Calculations on Sr2Cu6Zn3 in R-3c with r2SCAN yield a closest Cu–Zn contact distance of 2.46 Å and a closest Sr–Cu contact distance of 3.06 Å. Calculations on AlAu4Ba2Ge3 in #115 with r2SCAN yield a closest Au–Al contact distance of 2.64 Å, a closest Au–Ge contact distance of 2.64 Å and a closest Ba–Ge contact distance of 3.47 Å. Calculations on CuO6PdPt2 in #65 with r2SCAN+U yield a closest Pd–O contact distance of 1.96 Å, a closest Pt–O contact distance of 2.00 Å and a closest Cu–O contact distance of 2.13 Å. With r2SCAN, we obtain for Co2NiV in #123 a closest Co–Ni contact distance of 2.48 Å and a closest V–Co contact distance of 2.48 Å. Calculations on AlOSc2Zr in #123 with r2SCAN yield a closest Sc–O contact distance of 2.15 Å, a closest Zr–O contact distance of 2.29 Å and a closest Zr–Al contact distance of 3.03 Å. With r2SCAN, we obtain for Bi2O2S in P-3m1 a closest Bi–O contact distance of 2.32 Å and a closest Bi–S contact distance of 2.97 Å. With r2SCAN+U+rVV10, we obtain for CsHgVCl6 in C2 a closest V–Cl contact distance of 2.37 Å, a closest Hg–Cl contact distance of 2.64 Å and a closest Cs–Cl contact distance of 3.41 Å. With r2SCAN, we obtain for CuO8W2Y in #2 a closest W–O contact distance of 1.77 Å, a closest Cu–O contact distance of 1.83 Å and a closest Y–O contact distance of 2.27 Å. With r2SCAN+rVV10, we obtain for Po2RbSc in #166 a closest Sc–Po contact distance of 3.04 Å and a closest Rb–Po contact distance of 3.66 Å. Calculations on Al2CoCrIr2V2 in #115 with r2SCAN yield a closest Co–Al contact distance of 2.54 Å, a closest Ir–Al contact distance of 2.54 Å, a closest V–Cr contact distance of 2.56 Å and a closest V–Ir contact distance of 2.56 Å. Calculations on KLi6O6Sb in #166 with r2SCAN yield a closest Li–O contact distance of 1.94 Å, a closest Sb–O contact distance of 2.02 Å and a closest K–Li contact distance of 2.95 Å. Calculations on LiNa2Sc3Se6 in #12 with r2SCAN yield a closest Sc–Se contact distance of 2.71 Å, a closest Li–Se contact distance of 2.89 Å and a closest Na–Se contact distance of 2.93 Å.